{"formula": "C₁₄H₁₈Br₂N₂Pd", "sg": "P1̄", "xc": "r²SCAN+rVV10 shifted to the HSE06 gap", "n (λ = 589 nm, E at 22° to a)": 1.78, "n (λ = 589 nm, E at 47° to b)": 1.87, "n (λ = 589 nm, E at 45° to b)": 1.93}
{"formula": "CsTl₂Mn₃Cl₉", "sg": "R3̄m", "xc": "r²SCAN+U+rVV10 shifted to the HSE06 gap", "n(E ⊥ c) at 589 nm": 1.92, "refractive index along the c axis at 589 nm": 1.93}
{"formula": "BaMnPF", "sg": "P4/nmm", "xc": "r²SCAN shifted to the HSE06 gap", "n(E ⊥ c) at 589 nm": 3.19, "refractive index along the c axis at 589 nm": 2.53}
{"formula": "MnTiV₄O₁₂", "sg": "C2", "xc": "r²SCAN+U shifted to the HSE06 gap", "refractive index at 589 nm at 34° to the c axis": 2.24, "n (λ = 589 nm, E at 16° to a)": 2.35, "refractive index at 589 nm for light polarized along b": 2.36}
{"formula": "FrS₂AtO₈", "sg": "C2/m", "xc": "r²SCAN shifted to the HSE06 gap", "refractive index at 589 nm nearly normal to the bc plane": 1.56, "refractive index at 589 nm for light polarized along b": 1.81, "refractive index at 589 nm at 6° to the c axis": 1.83}
{"formula": "NaCdInBr₆", "sg": "P312", "xc": "r²SCAN+rVV10 shifted to the HSE06 gap", "n(E ⊥ c) at 589 nm": 1.98, "refractive index along the c axis at 589 nm": 1.96}
{"formula": "Li₂In₂Te₃Se", "sg": "C2", "xc": "r²SCAN+rVV10 shifted to the HSE06 gap", "refractive index at 589 nm for light polarized along b": 2.80, "refractive index at 589 nm at 40° to the c axis": 2.81, "n (λ = 589 nm, E at 14° to a)": 2.87}
{"formula": "Cs₄CdNi₃F₁₂", "sg": "R3̄m", "xc": "r²SCAN+U shifted to the HSE06 gap", "n(E ⊥ c) at 589 nm": 1.58, "refractive index along the c axis at 589 nm": 1.59}
{"formula": "C11H16O2S5", "sg": "P21", "xc": "r²SCAN+rVV10 shifted to the HSE06 gap", "refractive index at 589 nm for light polarized along b": 1.83, "n (λ = 589 nm, E at 32° to a)": 1.85, "refractive index at 589 nm at 39° to the c axis": 2.11}
{"formula": "Cu₂MgSi₄O₁₂", "sg": "P1̄", "xc": "r²SCAN shifted to the HSE06 gap", "n (λ = 589 nm, E at 43° to b)": 1.69, "n (λ = 589 nm, E at 29° to a)": 2.22, "refractive index at 589 nm at 29° to the c axis": 2.30}
{"formula": "Rb2KTlF4", "sg": "P2/m", "xc": "r²SCAN shifted to the HSE06 gap", "RI at 589 nm (close to the ab-plane normal)": 1.60, "n (λ = 589 nm, E at 6° to a)": 1.61, "refractive index at 589 nm for light polarized along b": 1.62}
{"formula": "NaCu₂NbS₄", "sg": "Ama2", "xc": "r²SCAN shifted to the HSE06 gap", "refractive index along the a axis at 589 nm": 2.45, "refractive index at 589 nm for light polarized along b": 2.46, "refractive index along the c axis at 589 nm": 2.61}